Calculated properties

compound & theory & remark & S$_{vib}$ at T = 300 K [k_B per atom] & ZPE [meV per atom] \\
\hline
amorphous Sn49Zn26Al18In7 oxide & r2SCAN+rVV10 & a learned potential made the glass & 2.33 & 69.8 \\
Ni$_{83}$Zr$_{6}$P$_{11}$ metallic glass (at.%) & r2SCAN & a learned potential made the glass; some cells are partly ordered & 3.60 & 37.6 \\
a-(SiO$_{2}$)$_{0.817}$(P$_{2}$O$_{5}$)$_{0.095}$(B$_{2}$O$_{3}$)$_{0.089}$ & r2SCAN+rVV10 & a learned potential made the glass; the cells have voids & 1.71 & 109 \\
amorphous C58B42 at 1.859 g/cm³ & r2SCAN+rVV10 & a learned potential made the glass & 0.904 & 136 \\
a-N$_{49}$Si$_{46}$B$_{5}$ (2.811 g/cm3) & r2SCAN+rVV10 & a learned potential made the glass & 1.31 & 104 \\
a-(TiO$_{2}$)$_{0.895}$(Sc$_{2}$O$_{3}$)$_{0.053}$(ZrO$_{2}$)$_{0.053}$ & r2SCAN+rVV10 & a learned potential made the glass & 2.06 & 74.1 \\
glassy Si–Zr–Ca–O–N (28.1 at.% Si, 7.7 at.% Zr, 2.7 at.% Ca, 35.6 at.% O and 25.8 at.% N) & r2SCAN+rVV10 & a learned potential made the glass & 1.68 & 97.1 \\
a-Ge$_{40}$As$_{26}$Se$_{34}$ (at.%) & r2SCAN+rVV10 & a learned potential made the glass & 4.59 & 28.4 \\
a-Si$_{0.5}$Ca$_{0.29}$B$_{0.21}$O$_{1.31}$N$_{0.2}$ & r2SCAN+rVV10 & a learned potential made the glass & 1.82 & 99.6 \\
a-(HfO$_{2}$)$_{0.804}$(TiO$_{2}$)$_{0.138}$(La$_{2}$O$_{3}$)$_{0.058}$ & r2SCAN+rVV10 & a learned potential made the glass & 2.47 & 67.0 \\
a-C$_{75}$H$_{15}$B$_{10}$ (2.943 g/cm3) & r2SCAN+rVV10 & a learned potential made the glass; the glass is under strong stress & 0.432 & 193 \\
a-Ge$_{8}$As$_{28}$Se$_{59}$S$_{5}$ (at.%) & r2SCAN+rVV10 & a learned potential made the glass & 4.91 & 27.8 \\